DFT results

## Co2TaScSb2 (Pmn21, no. 31), CB electrons
HSE06 with spin–orbit coupling results
Seebeck coefficient at 600 K (doping 1e+18 per cm³): -704 μV/K
Seebeck coefficient at 600 K (doping 1e+19 per cm³): -506 μV/K
Seebeck coefficient at 600 K (doping 1e+20 per cm³): -312 μV/K
Seebeck coefficient at 600 K (doping 1e+21 per cm³): -136 μV/K

## CsNa3La2Ru2O12 (P-4m2)
N12 results
remark: doubtful: the cell and its end members may not have kept one structure
energy of mixing from Cs2LaRuO6 and Na2LaRuO6 in the Fm-3m structure: 1.032 meV/atom

## NbRh3 (Pm-3m), +3% biaxial strain in the (110) plane
DFT-HSE06 results
lowest optical phonon at the zone centre (negative if imaginary): 99.72 cm⁻¹

## hexagonal GeO2, H–Y complex (H_{i}–Y_{Ge})
DFT-HSE06 results
remark: the host may rearrange around Y_Ge–H_i(-2); at or just beyond a band edge in HSE06
transition level above valence band (0/-2): 5.46 eV
transition level below conduction band (0/-2): 0.01 eV

## Li2SeO4·H2O (P21, no. 4)
r²SCAN shifted to the HSE06 gap results
refractive index at long wavelengths: 1.56
electronic permittivity: 2.43
refractive index at 589 nm: 1.57
birefringence at long wavelengths: 0.019
birefringence at 589 nm: 0.020
Abbe number: 61

## Cr2NiAg2S6 (C2/m, no. 12)
DFT-r2SCAN results
elastic constant (C46): 1.2 GPa

## Hf7SiO16 (P1)
r²SCAN shifted to the HSE06 gap results
refractive index at long wavelengths: 2.04
electronic permittivity: 4.15
refractive index at 589 nm: 2.07
birefringence at long wavelengths: 0.062
birefringence at 589 nm: 0.066
Abbe number: 51

## Y3In3SeS5 (Cm)
DFT-PBEsol results
formation energy: -1.40 eV/atom